At the OFR2 level, ZrGe$_2$ (zirconium digermanide) in I4/mmm, no. 139 shows a unit cell volume (6 atoms) of 107.2 Å³.
According to PW91, SiGe in Pmna, no. 53 has a unit cell volume of 176.9 Å³ and a number of atoms in the cell of 8.
According to DFT (PBEsol), SrLaLiSTe$_2$ in Cmcm, no. 63 has a unit cell volume of 676.6 Å³, a number of atoms in the cell of 24 and a volume per atom of 28.19 Å³.
According to r2SCAN+U, AlV$_2$O$_4$ in I4$_1$md, no. 109 has a unit cell volume of 282.5 Å³, a number of atoms in the cell of 28 and a volume per atom of 10.09 Å³.
According to DFT (r2SCAN), Ta5Rh4Pt in P4/mmm has a unit cell volume of 157.1 Å³ and a number of atoms in the cell of 10.
At the DFT (PBE) level, GeSiO$_4$ in C2, no. 5 shows a unit cell volume of 386.7 Å³ and a number of formula units Z of 4.
At the DFT (r2SCAN) level, Ti$_3$AlO in Pm$\bar{3}$m, no. 221 shows a unit cell volume of 69.25 Å³, a number of formula units Z of 1 and a volume per atom of 13.85 Å³.
At the DFT (r2SCAN) level, B2 TiOs shows a unit cell volume (2 atoms) of 29.23 Å³.
At the rev-vdW-DF2 level, DyICl2 in C2/m shows a unit cell volume (16 atoms) of 546.9 Å³.
At the DFT (PBEsol) level, TlCuHfS$_3$ in Cmcm, no. 63 shows a unit cell volume (Z = 4) of 490.2 Å³.
At the PET-MAD-S 1.6 (machine-learned potential) level, Hg$_6$S$_5$Se in P3m1, no. 156 shows a unit cell volume (12 atoms) of 320.9 Å³.
At the DFT (r2SCAN) level, Li$_3$Cu$_2$In$_5$O$_{10}$ in P2/m, no. 10 shows a unit cell volume (Z = 2) of 499.2 Å³ and a volume per atom of 12.48 Å³.
According to vdW-DF2, Ca$_2$N (dicalcium nitride) in R$\bar{3}$m, no. 166 has a unit cell volume (hexagonal axes) of 219.9 Å³ and a number of atoms in the cell of 9.
At the DFT (PBE) level, ScCo$_6$Sn$_4$Ge$_2$ in P6/mmm, no. 191 shows a unit cell volume of 196.2 Å³ and a number of formula units Z of 1.
According to DFT (r2SCAN), VFe4Co in P4/mmm has a unit cell volume (6 atoms) of 70.92 Å³.
According to r2SCAN+rVV10, B19 nitinol in Pmma, no. 51 has a unit cell volume (4 atoms) of 52.92 Å³.
According to DFT (r2SCAN), BiW2S4Cl2F in P1 has a unit cell volume (20 atoms) of 464.2 Å³.
According to hybrid DFT (HSE06), WPtCd in P4/nmm has a unit cell volume (6 atoms) of 101.1 Å³.
According to DFT (r2SCAN), Ti4Ag7Au in I4mm has a unit cell volume of 414.0 Å³ and a number of atoms in the cell of 24.
At the OFR2 level, Hf3ON in R3m shows a unit cell volume (hexagonal axes, 15 atoms) of 203.9 Å³.
At the r2SCAN+rVV10 level, Rb2YPaTe4 in P2/m shows a unit cell volume (8 atoms) of 297.2 Å³.
At the MACE-MPA-0+D3(BJ) (machine-learned potential) level, BaAs2B2O7 in R32 shows a unit cell volume (hexagonal axes, 36 atoms) of 471.5 Å³ and a volume per atom of 13.10 Å³.
According to DFT (PBEsol), fluorite-type nickel disilicide has a unit cell volume (Z = 4) of 156.4 Å³.
According to rev-vdW-DF2, VSn$_2$S$_4$Se$_2$ in C2/m, no. 12 has a unit cell volume (Z = 2) of 402.3 Å³ and a volume per atom of 22.35 Å³.
At the AM05 level, PtCu$_3$ in Pm$\bar{3}$m, no. 221 shows a unit cell volume (4 atoms) of 48.98 Å³ and a volume per atom of 12.24 Å³.
According to r2SCAN+rVV10, ZrTeS$_4$ in P2/m, no. 10 has a unit cell volume of 143.2 Å³ and a number of atoms in the cell of 6.
At the SevenNet-0 (machine-learned potential) level, WVSi$_4$C$_6$ in P3m1, no. 156 shows a unit cell volume (12 atoms) of 131.2 Å³ and a volume per atom of 10.94 Å³.
According to DFT (r2SCAN), Ni2Th7O12 in Cmmm has a unit cell volume of 644.7 Å³ and a number of formula units Z of 2.
At the SevenNet-l3i5 (machine-learned potential) level, gamma-titanium monohydride in P4$_2$/mmc, no. 131 shows a unit cell volume of 39.85 Å³, a number of formula units Z of 2 and a volume per atom of 9.963 Å³.
According to r2SCANh, NaSr$_3$GeSe$_3$ in I$\bar{4}$3m, no. 217 has a unit cell volume (64 atoms) of 1907 Å³.
At the SevenNet-0 (machine-learned potential) level, LaYMg$_2$Cd$_4$ in P4/mmm, no. 123 shows a unit cell volume (Z = 1) of 198.8 Å³.
At the DFT (PBE) level, YF$_3$ (yttrium fluoride) in Pm$\bar{3}$m, no. 221 shows a unit cell volume (4 atoms) of 83.86 Å³.